Computed values

compound  space group  case  theory  result
Sc5AgIn4  P4/mmm  -  DFT-r2SCAN  elastic shear modulus 32.8 GPa; Young's modulus 85.7 GPa; Poisson's coefficient ν 0.31; ρ 6.01 g cm⁻³; B 73.7 GPa; elastic anisotropy (universal index) 3.0
orthorhombic perovskite strontium zirconate  Pnma, #62  -  PBE0  calculated bandgap energy 6.09 eV
CaO7Pr2Sc2  I4/mmm, #139  -  DFT-PBEsol  formation energy from the elements -3.33 eV/atom
FrGdSe4  P4/nbm  -  r2SCAN+rVV10  mean atomic spin moment of gadolinium including its induced spin density 7 μB
BeZnGe2As4  I-4  -  DFT-r2SCAN  maximum e_33 over all directions 0.16 C/m²; piezoelectric coefficient d_33 maximized over crystal orientation 1.2 pC/N; maximum shear piezoelectric response d_shear 2.4 pC/N; absolute value of the hydrostatic piezoelectric modulus d_h 0.0 pC/N; largest longitudinal open-circuit electric field per unit uniaxial stress 10.4 mV m/N; max. coupling kt² 0.1 %
Cr5Rh6Si  Immm  -  DFT-r2SCAN  magnetic moment per atom 0.00 μ_B/atom
Na2PuS4U  P2/m, #10  -  DFT-r2SCAN  magnetic moment per atom 1.00 μ_B/atom
BeCdTe2  I-42d, #122  holes  r2SCAN + SOC  thermopower S with 1e+18 carriers/cm³ at 600 K 558 μV K⁻¹; thermopower S with 1e+19 carriers/cm³ at 600 K 361 μV K⁻¹; thermopower S with 1e+20 carriers/cm³ at 600 K 179 μV K⁻¹; thermopower S with 1e+21 carriers/cm³ at 600 K 63 μV K⁻¹